YCu3P2 [P-3m1, trigonal] | PET-OMat-S (machine-learned potential) | unit cell volume (Z = 1) 89.94 Å³
Sr5Ca3Si4 [Pm, monoclinic] | r2SCAN | unit cell volume 372.6 Å³ | number of atoms in the cell 12
In3Ga5As8 [P3m1, trigonal] | PET-OMat-S (machine-learned potential) | unit cell volume 416.2 Å³ | number of formula units Z 1
Ga4NSb3 [P-43m, cubic] | PET-MAD-S 1.6 (machine-learned potential) | volume of the unit cell (8 atoms) 188.1 Å³ | volume per atom 23.51 Å³
Ir6ZnAl5 [Cmmm] | r2SCAN | volume of the conventional unit cell 322.1 Å³ | number of atoms in the cell 24
Ti4S5Te3 [P3m1, trigonal] | rVV10 | unit cell volume 275.4 Å³ | number of formula units Z 1
Ni3Si4 [C2/m, monoclinic] | PBEsol | unit cell volume 173.8 Å³ | number of atoms in the cell 14
CuNO3 [R-3c, rhombohedral] | r²SCAN+U+rVV10 | conventional cell volume (hexagonal axes) 301.2 Å³ | number of formula units Z 6
cubic Pb2ScNbO6 [Fm-3m] | PBEsol | unit-cell volume (40 atoms) 530.6 Å³ | volume per atom 13.27 Å³
diamond-cubic Ge [Fd-3m, cubic] | optB86b-vdW | volume of the unit cell (8 atoms) 191.5 Å³ | volume per atom 23.94 Å³
AlB2-type CaSi2 | TM | unit cell volume (3 atoms) 58.89 Å³ | volume per atom 19.63 Å³
PdCuSn2 [Pnnm, orthorhombic] | WC | volume of the unit cell (8 atoms) 155.2 Å³
HfZrMo6N8 [Fmmm, orthorhombic] | r2SCAN | unit cell volume 685.1 Å³ | number of formula units Z 4 | volume per atom 10.70 Å³
Rb2CoPt2S4 [C2/m, monoclinic] | r²SCAN+rVV10 | unit cell volume 428.0 Å³ | number of formula units Z 2
In11Sb3O24 [P1, triclinic] | r2SCAN | cell volume V 465.9 Å³ | number of atoms in the cell 38
TaNbS5 [Pm, monoclinic] | PBE | unit cell volume (7 atoms) 173.1 Å³
K2RhInH6 [R3m, rhombohedral] | HSE06 | cell volume V (hexagonal axes) 468.3 Å³ | number of atoms in the cell 30
Sn3Ge3N8 [Imm2, orthorhombic] | MACE-MPA-0 (machine-learned potential) | cell volume 331.8 Å³ | number of atoms in the cell 28 | volume per atom 11.85 Å³
Ni5Ga3Ge2 [Cmcm] | r2SCAN | unit cell volume (Z = 4) 511.2 Å³ | volume per atom 12.78 Å³
Mo3Si2O13 [P1, triclinic] | r2SCAN | unit cell volume 256.5 Å³ | number of formula units Z 1 | volume per atom 14.25 Å³
Sb2O3 [P6_3mc, hexagonal] | PET-OMat-S (machine-learned potential) | volume of the unit cell 283.9 Å³ | number of atoms in the cell 20 | volume per atom 14.19 Å³
Ba2PrSbO6 [R-3, rhombohedral] | r2SCAN | unit cell volume (hexagonal axes, 30 atoms) 480.6 Å³
CsHg2GaSe4 [I222, orthorhombic] | PBEsol | volume of the conventional unit cell 501.6 Å³ | number of atoms in the cell 16
NaBaCdBi [F-43m, cubic] | r2SCAN (remark: doubtful: two programs disagree under PBEsol) | unit cell volume (16 atoms) 544.7 Å³ | volume per atom 34.04 Å³
orthorhombic MoGe2 | PBEsol | cell volume 185.8 Å³ | number of formula units Z 4 | volume per atom 15.48 Å³
GaAlNAs [P3m1, trigonal] | PET-OMAD-S (machine-learned potential) | unit cell volume 66.08 Å³ | number of atoms in the cell 4 | volume per atom 16.52 Å³
K5H4Cl [Immm, orthorhombic] | r2SCAN | unit cell volume 499.2 Å³ | number of atoms in the cell 20 | volume per atom 24.96 Å³
Ca3Al2O6 [I4/mmm, tetragonal] | r²SCAN+rVV10 | unit cell volume (22 atoms) 250.4 Å³ | volume per atom 11.38 Å³
β-Ta2H [C222, orthorhombic] | HSE06 | volume of the unit cell 77.31 Å³ | number of formula units Z 2
BaCaZrTiO6 [F-43m] | PBEsol | unit cell volume 521.9 Å³ | number of formula units Z 4 | volume per atom 13.05 Å³
HgIn4Sb4S [R3m, rhombohedral] | r2SCAN | unit cell volume (hexagonal axes) 1008 Å³ | number of formula units Z 3 | volume per atom 33.58 Å³
CeS2I2 [P-1, triclinic] | r²SCAN+rVV10 | cell volume V (Z = 2) 341.2 Å³ | volume per atom 34.12 Å³